Calculated properties

Zn₂Co₄MoHf [P4/mmm], double counting: fixed, bands: pbesol, kelvin: 600
functional: PBEsol+DMFT at 600 K with a fixed double counting
share of the density of states projected onto magnetic ions at the poorer gap edge in dynamical mean-field theory (0 if there is no gap or a wide band sets it): 0.00 %

Fe₂NbLiP₂ [P2₁/m], double counting: fixed, bands: r2scan, kelvin: 600
functional: r²SCAN+DMFT at 600 K with a fixed double counting
share of the density of states projected onto magnetic ions at the poorer gap edge in dynamical mean-field theory (0 if there is no gap or a wide band sets it): 0.00 %